Formula & Space group & Theory & Remark & Magnetic moment [μB/formula unit] \\
\hline
orthorhombic NiPt$_2$Cu$_3$ & Pmmm, #47 & OFR2 & another spin order may be lower & 1.11 \\
K5HCl4 & I4/m & r²SCAN+rVV10 & - & 0.00 \\
calcite-type nickelous carbonate & - & PBE+U & in its own antiferromagnetic order & 0.00 \\
Mg3Nb6O11 & P-3m1 & HSE06 & - & 0.00 \\
chalcopyrite CuAlS2 & I-42d & r²SCAN & - & 0.00 \\
monoclinic K$_{17}$Fe$_5$O$_{16}$ & Cm, #8 & r²SCAN+U & - & 5.00 \\
HfTi2ZnGa6Al2 & Pmmm & r²SCAN & - & 0.00 \\
monoclinic Ga$_2$Si$_2$O$_7$ & C2/m, #12 & r²SCAN & - & 0.00 \\
orthorhombic Ba$_3$TaAs$_3$O & Pnma, #62 & r²SCAN+rVV10 & - & 0.00 \\
hexagonal WMoCo$_6$ & P$\bar{6}$m2, #187 & PBEsol & other calculations of this phase find no net moment & 1.47 \\
TaVRu2 & P4/mmm & r²SCAN & - & 0.00 \\
delafossite copper(I) chromite & - & revPBE+D3 & in its own antiferromagnetic order & 0.00 \\
tetragonal ferrous telluride & - & LDA & other calculations of this phase find no net moment & 2.07 \\
Zr5FeSb3 & P63/mcm & PBE & other calculations of this phase find no net moment & 1.47 \\
Eu5Nb4SbO20 & I41/a & r²SCAN & the magnetic order is undecided & 0.00 \\
monoclinic La$_2$CdSnO$_6$ & P2$_1$/c, #14 & r²SCAN & - & 0.00 \\
cubic FeCo$_2$Zn & Fm$\bar{3}$m, #225 & WC & - & 4.73 \\
tetragonal KLaCrO$_4$ & I4mm, #107 & PBE & another spin order may be lower & 2.00 \\
tetragonal Ir$_2$Au$_3$ & P4/nmm, #129 & PBEsol & - & 0.00 \\
Na2ZnMnCl6 & R3 & PBEsol & another spin order may be lower & 5.0 \\
tetragonal LaBrCl & P4/nmm, #129 & r²SCAN+rVV10 & - & 0.00 \\
triclinic BeFe$_2$PaO$_6$ & P1, #1 & r²SCAN+U & - & 0.00 \\
Ba2MgMoO6 & P-3m1 & r²SCAN+U & - & 0.00 \\
Li2Sr2O3 & I4/mmm & r²SCAN & - & 0.00 \\